| compound | space group | functional | remark | result |
|---|---|---|---|---|
| Zr2WVO8 | Cmmm, orthorhombic | r2SCAN meta-GGA | - | unit cell volume (Z = 2) 289.0 Å³ |
| La3Al2Si2 | Immm, orthorhombic | r2SCAN meta-GGA | - | unit cell volume 361.3 Å³; number of formula units Z 2 |
| Cs2SCl4IBr | I4mm, tetragonal | DFT-LDA | doubtful: it relaxed to a cell whose proportions differ from the given one's by over 8% | unit cell volume (Z = 2) 506.2 Å³; volume per atom 28.12 Å³ |
| Ti2MoGeSi5 | Cm | PET-OMat-S (machine-learned potential) | - | conventional cell volume (18 atoms) 258.6 Å³ |
| Ga2SeSTe | Cc, monoclinic | SG4 | - | unit cell volume 527.3 Å³; number of atoms in the cell 20 |
| NbSn3S5Se3 | Cm, monoclinic | r2SCAN meta-GGA | - | cell volume V (24 atoms) 594.7 Å³; volume per atom 24.78 Å³ |
| TiF4 | P21/c | r2SCAN+rVV10 | - | unit cell volume 247.6 Å³; number of formula units Z 4 |
| HgZnF4 | P2/c, monoclinic | r2SCAN meta-GGA | - | volume of the conventional unit cell 157.1 Å³; number of atoms in the cell 12 |